First-principles data

AcAg$_{2}$ (space group P6/mmm) by DFT-r2SCAN -> ε″ (interband, 3 eV) 3.4, ε″ (interband, 5 eV) 4.6
CaGa$_{8}$ (space group I4/mmm) by DFT-r2SCAN -> ε″ (interband, 3 eV) 11, ε″ (interband, 5 eV) 2.1